Computed values

r2SCAN+rVV10 run on monoclinic YbYCl6 [C2, no. 5] finished: electron density of states mass = 23 m_e, effective density of conduction states at 300 K = 2.8e+21 per cm³, distance to the next conduction band of its spin = 4.39 eV, hole mass = 8.7 m_e, hole mass within layers = 6.6 m_e, hole density of states mass = 11 m_e